Calculated properties

With r2SCAN, we obtain for K$_{6}$Ta$_{3}$Nb$_{3}$O$_{24}$B$_{4}$ (P$\bar{6}$2m) an energy above the convex hull of competing phases of 1 meV/atom. With r2SCAN, we obtain for Gd3Au5O12 (P-1) an energy above the convex hull of competing phases of 2 meV/atom.